* cubic perovskite strontium metasilicate, +1.5% strain applied along the [110] axis: LC-ωPBE theoretical direct gap Eg,dir 11.00 eV
* Ge₂SrZn₃ (C2/m): r2SCAN average volume per atom 19.7 Å^3/atom
* CuGe₂PdSr (I-4m2): r2SCAN energy below which phonons contribute half of the electrical resistivity at 77 K 7.8 meV
* BaCa₂Cu₂Ge₂ (R-3m): r2SCAN shear modulus 26.8 GPa, E 66.6 GPa, Poisson's ratio 0.24, crystallographic density Dx 4.72 g/cm³, K 40.2 GPa, universal anisotropy 0.62
* CuO₆Tm₃ (P-1): r2SCAN electron effective mass at 11° from the b axis 1.1 m₀, electron effective mass at 17° from the c axis 3.0 m₀, electron mass in a direction 16° away from the perpendicular to the b–c plane 6.6 m₀
* Ge₃N₄ (germanium nitride) (P31c), -1.2% strain applied along the [11-20] axis: PBEsol0 theoretical energy band gap 4.61 eV
* Cu₂In₂La (I4/mmm): r2SCAN dNN(Cu–Cu) 2.42 Å, dNN(Cu–In) 2.71 Å, dNN(La–Cu) 3.30 Å
* Au₅Mg₆Pd (Immm): r2SCAN interband imaginary permittivity ε″ at 3 eV 3.6, interband imaginary permittivity ε″ at 5 eV 2.4